Within PBEsol, Ga$_2$Te$_5$ [I4/m, #87] is found to have a unit cell volume (14 atoms) of 422.0 Å³ and a volume per atom of 30.14 Å³. Within PBE+D3, chalcopyrite MgSiP$_2$ [I$\bar{4}$2d, #122] is found to have a unit cell volume (16 atoms) of 336.4 Å³. PbHgSSe [Pmm2, #25] was studied in MACE-MPA-0 (machine-learned potential), where its unit cell volume equals 111.8 Å³ and its number of formula units Z equals 1. Li$_2$Pd$_2$H [P4/mmm, #123] was studied in r2SCAN, where its unit cell volume equals 57.50 Å³ and its number of formula units Z equals 1.